DFT results

HfO6Pb2Ti (space group R3m) by MACE-MPA-0 (machine-learned potential) => unit cell volume (hexagonal axes, 30 atoms) 411.9 Å³
C3H6NSb (space group C2/c) by r2SCAN+D3(BJ) (remark: doubtful) => unit cell volume (Z = 8) 1026 Å³
Sr3Al2As4 (space group Pnnm) by r2SCAN+rVV10 => unit cell volume (Z = 2) 484.0 Å³, volume per atom 26.89 Å³
In4Ni3Sn (space group P4mm) by PET-OMat-S (machine-learned potential) => unit cell volume (Z = 1) 151.1 Å³
cubic perovskite MoO3Pb by PET-OMAD-S (machine-learned potential) => unit cell volume (Z = 1) 62.91 Å³, volume per atom 12.58 Å³
BaPdSr (space group P3m1) by r2SCAN+rVV10 => unit cell volume 125.8 Å³, number of formula units Z 1, volume per atom 41.94 Å³
CuFeLaO6Zn (space group Pc) by r2SCAN+U => unit cell volume (20 atoms) 221.4 Å³
L12 Fe3Ni (space group Pm-3m) by EAM (force field) => unit cell volume (4 atoms) 42.22 Å³
CsPbTbCl6 (space group P312) by r2SCAN+rVV10 => unit cell volume 329.4 Å³, number of formula units Z 1
HgPd (space group P2_13) by SevenNet-l3i5 (machine-learned potential) => unit cell volume 150.9 Å³, number of formula units Z 4, volume per atom 18.86 Å³
Si4TaZr (space group F222) by LDA => unit cell volume (24 atoms) 357.6 Å³, volume per atom 14.90 Å³
BaIrLaO6 (space group P312) by r2SCAN => unit cell volume 156.7 Å³, number of formula units Z 1, volume per atom 17.41 Å³
Au3BiCaF2 (space group P4/nmm) by r2SCAN => unit cell volume (Z = 2) 270.6 Å³
AgCoFePb (space group F-43m) by PBE => unit cell volume (Z = 4) 267.6 Å³
RbS2Y (space group R3m) by WC => unit cell volume (hexagonal axes) 319.8 Å³, number of atoms in the cell 12
AlB2-type B2V by r2SCAN => unit cell volume 23.26 Å³, number of atoms in the cell 3, volume per atom 7.752 Å³